Calculated properties

BiAl(BO₃)₂ (R3̄) by r²SCAN => density 5.77 g/cm^3, energy relative to competing phases 1 meV/atom, cohesive energy 5.99 eV per atom
LiAu (P4/mmm), superlattice period 3 + 3 by PBEsol => mean atomic volume 16.3 Å³/atom
CdAl4Sb4S (R3m), (11-20) surface, ending in CdAl4Sb4S over CdAl4Sb4S by r2SCAN+rVV10 => Cd surface-atom displacement along the outward normal, referenced to the slab center -0.69 Å, Al surface-atom displacement along the outward normal, referenced to the slab center -0.50 Å, Sb surface-atom displacement along the outward normal, referenced to the slab center 0.32 Å, S surface-atom displacement along the outward normal, referenced to the slab center -0.23 Å
Ta₁₄NbAl (Cmmm) by r²SCAN => real part of the dielectric function at 633 nm -7.9, imaginary part of the dielectric constant at a wavelength of 633 nm 15
C6H4AgN5 (P-1), (021) surface, ending in 2 H (out of AgCNH2) over C2N (out of C3N2H), half a plane of N, half a plane of C, half a plane of N, CNH (out of C3N2H), AgCN (out of AgCNH2) and H by r2SCAN+rVV10 => half the trace of the surface stress tensor (tensile positive) -0.1 N/m
Cm B₄C(010) with an Im3̄m W(100) overlayer by r2SCAN+rVV10 (remark: this method failed a lab check: work of separation) => work of separation W_sep 5.94 J/m²
Y2Mg3Pd2 (C2/m) by r²SCAN => shear modulus μ 29.6 GPa, E 77.6 GPa, ν 0.31, density 5.04 g/cm^3, hydrostatic bulk modulus 68.2 GPa, elastic anisotropy index Aᵁ 0.68
Tl₂Pb(SeO₄)₂ (R3̄m) by r2SCAN+rVV10 => energy above the hull (EAH) 0.0 meV/atom, cohesive energy 3.79 eV per atom, density 7.21 g/cm^3, heat of formation with spin-orbit effects included -0.962 eV per atom
Hf₃Zr₃FeSb₂ (P6̄2m) by PET-OMat-S (machine-learned potential) => lowest q = 0 optical phonon frequency ν_opt (minus sign if imaginary) 79.53 cm-1
BaNi (R3̄m) by r2SCAN+rVV10 => enthalpy of formation 0.04 eV per atom
Sc2Pt2Zn15 (R-3m) by r²SCAN => mean Bader atomic volume of scandium 12.6 Å3, mean Bader atomic volume of platinum 21.1 Å3, mean Bader atomic volume of zinc 14.5 Å3
MgNi₂Pd₈ (P1̄) by r²SCAN => computed VBM–CBM gap 0.00 eV
Fe₅Si (P3̄m1) by r²SCAN => resistivity × MFP, worst axis 14.5 ×10⁻¹⁶ Ω m², charge-current spin polarization Pj 71 %
LaMg₂Sn₂ (P4/mmm) by r²SCAN => reflectivity at 450 nm 49 %, reflectivity at 550 nm 56 %, reflectivity at 633 nm 55 %, reflectivity at 650 nm 56 %
Hg3STe2 (I-4m2), (100) surface, 6.7 Å film by HSE06 => E_vac − E_CBM 4.28 eV
CuNb2S5O (P1), +4.5% uniaxial strain along [010] by PET-OMAD-S (machine-learned potential) => lowest q = 0 optical phonon frequency ν_opt (minus sign if imaginary) 86.88 cm-1
monoclinic ZrO₂ (P2₁/c), substitutional Cl impurity at the O site next to a Zr vacancy defect by PBE0 (remark: Cl_O–v_Zr(+1) can rearrange into a lower defect; the host may rearrange around Cl_O–v_Zr(+1); Cl_O–v_Zr can rearrange into a lower defect; the host may rearrange around v_Zr(0); v_Zr can rearrange into a lower defect) => binding energy (isolated defects minus complex) for (Cl_O–v_Zr)⁺ from Cl_O⁺ + v_Zr⁰ 2.00 eV
KNa₂Sn₂I₇ (Imm2) by r2SCAN+rVV10 => average Bader charge of K 0.89 e, average Bader charge of Na 0.86 e, average Bader charge of Sn 0.96 e, average Bader charge of I -0.65 e
Fe₃RhPd₂ (Cmmm) by MACE-MPA-0 (machine-learned potential) => bulk modulus K 169 GPa
C₁₇H₁₆N₄S (P1̄) by r2SCAN+rVV10 => valence-band hole effective mass at an angle of 19° to c 4.5 m₀, hole effective mass at 20 degrees from the direction perpendicular to the bc plane 16 m₀, effective hole mass along a direction 13 degrees from the crystallographic b axis 18 m₀
Ba₂SrCaPt (P4/mmm) by r²SCAN => unscreened intraband plasma energy 2.74 eV, localized surface plasmon resonance quality factor −ε1/ε2 at 633 nm 1.2, total solar absorptance of an opaque surface 44 %, visible light transmittance of a 10 nm film 62 %, hyperbolic spectral bandwidth Δ(ħω) 0.00 eV
(111) C15 LuRh₂ surface, half a plane of Rh termination above Lu by r²SCAN => work function φ 3.13 eV
MoIn₂SbO₈ (Cmmm) by PET-OMat-S (machine-learned potential) => mean atomic volume 12.6 Å³/atom
LaMg₃Ni₂ (C2/m) by r²SCAN => Vzz at the La nucleus -3.46 ×10²¹ V/m², EFG asymmetry parameter η at the La site 0.56, La quadrupolar coupling constant CQ (absolute value) 17.2 MHz, highest-frequency La NQR line 3.57 MHz
Cu3HfTe4 (P-43m) by r2SCAN+rVV10 => enthalpy of formation -0.38 eV per atom
HfZrNiSi₃ (Amm2), keeping the HfTiNiSi₃ lattice by HSE06 => lowest q = 0 optical phonon frequency ν_opt (minus sign if imaginary) 120.4 cm-1
Rb₂PtS₂ (Immm), at T = 300 K by r2SCAN+rVV10 => a-axis lattice thermal conductivity 7.9 W/(m·K), lattice thermal conductivity along the b axis 2.0 W/(m·K), LTC along the c-axis 2.1 W/(m·K)
Tb₂O₂S (P3̄m1), at T = 300 K by r²SCAN => κL ∥ a (within one 100 nm grain) 11 W/(m·K), intragrain lattice thermal conductivity along b for a grain size of 100 nm 11 W/(m·K), lattice thermal conductivity along the c axis within a single 100 nm grain 5.1 W/(m·K)
calcite-type ScBO₃ (R3̄c) by r²SCAN => temperature derivative of thermal pressure in the a direction at 300 K 2.1 MPa/K, compressive thermal stress along b per unit temperature rise in a fixed cell at 300 K 2.1 MPa/K, thermal pressure coefficient along the c axis at 300 K 2.9 MPa/K
Y4Mg3Ni (P4/mmm) by r²SCAN => unscreened intraband plasma energy 3.52 eV, minimum Drude plasma frequency over polarization directions 3.46 eV, ħω of the lowest plasmon 11.66 eV, localized surface plasmon resonance quality factor −ε1/ε2 at 633 nm 0.22, total solar absorptance of an opaque surface 43 %, visible light transmittance of a 10 nm film 34 %
BaAg₉ (Cmmm) by r2SCAN+rVV10 => enthalpy of formation -0.06 eV per atom
NaLiThS₃ (P2₁/m) by r²SCAN => average Bader charge of Na 0.86 e, average Bader charge of Li 0.91 e, average Bader charge of Th 2.36 e, average Bader charge of S -1.38 e